## Zr6CO (space group R32)
r²SCAN results
C11: 211 GPa
C12: 99.4 GPa
C13: 81.8 GPa
C33: 219 GPa
C44: 60.8 GPa
C14: -9.3 GPa

## Pd2Pt5Sn (space group Pbam)
r²SCAN results
width of the hyperbolic frequency range: 0.00 eV
mean imaginary dielectric constant ε₂ due to interband transitions at wavelengths of 800 to 2500 nm: 69

## X1-Gd2SiO5, 300 K
r²SCAN results
lattice thermal conductivity (k_L): 1.8 W/m-K
κ_lat without phonon-isotope scattering: 1.8 W/m-K
lattice thermal conductivity at a crystallite size of 100 nm: 1.6 W/m-K
phonon thermal diffusivity: 0.76 mm²/s
C_V/V: 2.36 MJ/(m³ K)
heat-capacity-weighted mean anharmonic linewidth relative to frequency (%): 3.6
expt.: thermal conductivity 4.5 W/(m K) (monoclinic, single crystal, 303 K, undoped)

## Ni6AgSb (space group P-6m2)
GGA-PBEsol results
near-Fermi-level density of states (DOS, window half-width ≈ 0.2 eV): 1.351 states/eV per atom
spin polarisation of the electronic states near the Fermi level: -29.22 %
Voigt–Reuss–Hill shear modulus: 61.53 GPa
Hill Young's modulus E_H: 166.7 GPa
elastic stiffness c11: 271.0 GPa
elastic stiffness c12: 156.4 GPa

## Cmcm V2B3(010) on P42/mnm MgF2(100)
r2SCAN+rVV10 with HSE06 band edges results
remark: this method failed a lab check: a barrier's change between two metals on one substrate
Schottky barrier height for electrons: 2.11 eV
Schottky barrier height for holes: 7.52 eV

## tetragonal Nb2MnB2 (space group P4/mbm)
r²SCAN results
nearest-neighbour B–B distance: 1.83 Å
shortest Mn–B bond length: 2.40 Å
shortest Nb–B bond length: 2.41 Å

## Ag5Mn2F12 (space group C2/m)
r2SCAN+U results
net magnetic moment μ: 0.37 Bohr magnetons per atom

## ZrAsF (space group P2)
PET-MAD, harmonic, on a structure that the potential relaxed and DFT didn't results
lowest Γ-point optical phonon frequency from a machine-learned potential (negative if imaginary): 17 1/cm
highest Γ-point phonon frequency without LO-TO splitting (machine-learning potential): 589 1/cm
minimum phonon frequency over cell-doubling q-points with a machine-learned interatomic potential (negative values denote imaginary frequencies): -30 1/cm
most negative phonon frequency (MLIP, 0 if no imaginary modes): -30 1/cm
phonon ω_max (MLIP): 589 1/cm

## orthorhombic Ba2Sc2Ag2S4TeSe (space group Amm2)
r2SCAN+D3(BJ) results
calculated bandgap energy: 0.96 eV

## tetragonal Y5CS4 (space group I4/mmm)
r²SCAN results
C11: 186 GPa
C12: 83.2 GPa
C13: 38.2 GPa
C33: 193 GPa
C44: 44.8 GPa
C66: 109 GPa

## rhombohedral PbSb2Te4 (space group R-3m), temperature: 900, bands: hse06, doping: 20
Boltzmann transport at a constant relaxation time (r2SCAN's bands fitted to HSE06's, with spin-orbit coupling) results
p-type Seebeck coefficient S (CRTA, p = 10²⁰ cm⁻³, T = 900 K): 218 μV/K
conductivity effective mass at a hole concentration of 10²⁰ cm⁻³ and 900 K: 0.26 m0
complexity factor (p-type, 10²⁰ carriers/cm³, 900 K): 6.1
maximum p-type power factor at 900 K (τ = 10 fs): 68.9 μW/(cm K²)
maximum p-type power factor along the best axis at 900 K (τ = 10 fs): 101.4 μW/(cm K²)
peak σS² along the most favourable axis relative to σS² along the least favourable axis at equal p-type doping (900 K): 1.8

## monoclinic CuIrS2 (space group P21/m)
r²SCAN results
electron effective mass m_n* (density of states): 1.2 m0
N_c at 300 K: 3.2e+19 per cm³
energy difference between the first and second conduction bands: 0.52 eV
effective mass (holes): 0.87 m0
density of states effective mass of holes: 3.3 m0
effective density of states at the valence band edge at 300 K: 1.5e+20 per cm³